First-principles data

Q: What does r2SCAN meta-GGA give for a (0 0 1)-oriented surface of Sr2LaPtO6 (strontium lanthanum platinum oxide) (No. 14) (top layer O, then 2 Sr and, on the other side, top layer 2 O, then LaPt)?
A: The mean surface energy is 1.07 J/m² and the mean tensile surface stress averaged over directions is 0.4 N/m.